DFT results

r2SCAN meta-GGA gives Os3Be on amorphous Al2O3 (remark: a learned potential made the glass) a work function of the separated electrode of 4.427 eV and a W_sep (unrelaxed) of 2.462 J/m2.

r2SCAN meta-GGA predicts that amorphous ZrO₂ with a Mo₃Pb metal gate (remark: a learned potential made the glass) has a work function of the separated electrode of 4.127 eV and a W_sep (unrelaxed) of 0.748 J/m2.

r2SCAN meta-GGA predicts that amorphous HfO₂ with a crystalline HfZr metal gate, with 2 O/nm² at the interface (remark: a learned potential made the glass) has a work function of the separated electrode of 3.891 eV and a W_sep (unrelaxed) of 3.884 J/m2.

r2SCAN meta-GGA predicts that amorphous ZrO₂ with a largely disordered Mg₃Nb metal gate, with 7 O/nm² at the interface (remark: a learned potential made the glass) has a work function of the separated electrode of 3.707 eV.

r2SCAN meta-GGA gives amorphous ZrO₂ with a Ru₃Ag metal gate (remark: a learned potential made the glass) a work function of the separated electrode of 4.177 eV and a W_sep (unrelaxed) of 1.110 J/m2.

r2SCAN meta-GGA gives amorphous Al₂O₃ with a crystalline V metal gate, with 2 O/nm² at the interface (remark: a learned potential made the glass) a work function of the separated electrode of 4.656 eV and a W_sep (unrelaxed) of 3.291 J/m2.

r2SCAN meta-GGA gives amorphous Al₂O₃ with a crystalline Ta₃MoC₄ metal gate, with 7 O/nm² at the interface (remark: a learned potential made the glass) a work function of the separated electrode of 5.279 eV.

r2SCAN meta-GGA gives crystalline PtRu on amorphous Al2O3 with 2 O/nm² between them (remark: a learned potential made the glass) a work function of the separated electrode of 5.680 eV and a W_sep (unrelaxed) of 1.415 J/m2.